{"compound": "Mg3Zr", "space_group": "P4/mmm", "method": "DFT-LDA", "volume [Å³ per atom]": 20.9}
{"compound": "NiSi2", "space_group": "Fm-3m", "system": "+0.75% biaxial strain in the (110) plane", "method": "optPBE-vdW", "remark": "without LO-TO splitting", "top optical phonon [cm⁻¹]": 303}
{"compound": "Zn2Si2AsP3", "space_group": "C2", "system": "P vacancy, site 2b at 0 0.74 0.5", "method": "r²SCAN with HSE06 band edges", "unpaired electrons (charge +1)": 0.00, "unpaired electrons (charge 0)": 1, "unpaired electrons (charge -1)": 0.00}
{"compound": "Mn2PdAl3", "space_group": "P4/mmm", "method": "r2SCAN meta-GGA", "shear modulus [GPa]": 69.6, "Young's modulus [GPa]": 171, "Poisson ratio": 0.23, "density [g/cm³]": 5.89, "hydrostatic bulk modulus [GPa]": 104, "universal anisotropy index": 1.8}
{"compound": "LiWP₂O₇", "space_group": "P2₁, no. 4", "method": "r²SCAN+U", "effective density of valence states at 300 K [per cm³]": 9.2e+20, "distance to the next valence band of its spin [eV]": 0.00, "distance to the valence top of the other spin [eV]": 2.27}
{"compound": "HgGa4P4Te", "space_group": "R3m", "system": "-1.2% biaxial strain in the (0001) plane", "method": "r2SCAN meta-GGA", "remark": "doubtful: the gap is so narrow that the bands may be crossed or inverted", "calculated band gap [eV]": 0.03}
{"compound": "CrMnNiGa", "space_group": "F-43m", "method": "r2SCAN meta-GGA", "plasma frequency [eV]": 3.71, "rms Fermi velocity [×10⁵ m/s]": 3.24, "resistivity times mean free path [×10⁻¹⁶ Ω m²]": 13.1, "spin polarisation of current [%]": 31}
{"compound": "La₆Ru₂PtCl₃", "space_group": "C2/m, no. 12", "method": "r²SCAN+rVV10", "volume [Å³ per atom]": 27.8}
{"compound": "VNi₄P₁₆", "space_group": "C2/c, no. 15", "method": "HSE06 hybrid DFT", "calculated band gap [eV]": 0.00}
{"compound": "C₁₆H₁₂N₄O₂S", "space_group": "P1̄, no. 2", "method": "r²SCAN+rVV10", "nearest neighbours (C–H) [Å]": 1.08, "nearest neighbours (C–C) [Å]": 1.22, "nearest neighbours (O–N) [Å]": 1.23, "nearest neighbours (C–N) [Å]": 1.34, "nearest neighbours (N–S) [Å]": 1.61}
{"compound": "C₁₈H₂₈Br₂", "space_group": "P1̄, no. 2", "method": "r²SCAN + SOC", "valence spin splitting [meV]": 0.00, "valence spin splitting coefficient α [eV Å]": 0.00, "conduction spin splitting [meV]": 0.00, "conduction spin splitting coefficient α [eV Å]": 0.00}
{"compound": "Ag₂Ni₃Mn₃FePt(AsO₄)₂(PO₄)₄", "space_group": "C2, no. 5", "system": "temperature: 300", "method": "Boltzmann equation in r²SCAN+U", "remark": "without scattering by spins", "mean lattice thermal conductivity in r2SCAN+U at 300 K [W/(m K)]": 1.24, "lattice thermal conductivity in its worst direction at 300 K by the Boltzmann equation in r2SCAN+U [W/(m K)]": 1.09, "ratio of the best direction's lattice thermal conductivity to the worst's at 300 K by the Boltzmann equation in r2SCAN+U": 1.26}
{"compound": "glassy silicon aluminum boron oxynitride (Si₀.₄₅Al₀.₃B₀.₂₅O₁.₂₇₆N₀.₂₉₉)", "method": "r²SCAN with HSE06's shift", "remark": "a learned potential made the glass", "calculated Tauc gap [eV]": 5.746, "refractive index at 633 nm": 1.616}
{"compound": "Ta₄FeCo", "space_group": "I422, no. 97", "method": "SevenNet-0 (machine-learned potential)", "lowest optical phonon at the zone centre (negative if imaginary) [cm⁻¹]": 81.18}
{"compound": "Cs₂Pt₃Ge₃", "space_group": "Cmcm, no. 63", "system": "(001) surface plane", "method": "r2SCAN meta-GGA", "surface energy [J/m²]": 0.20}
{"compound": "P4/nmm ZrSiS(001)/Pm3̄m ScPd₃(100)", "method": "r²SCAN+rVV10", "work of separation [J/m²]": 1.75, "shortest distance across [Å]": 2.40, "contact potential [eV]": 0.728}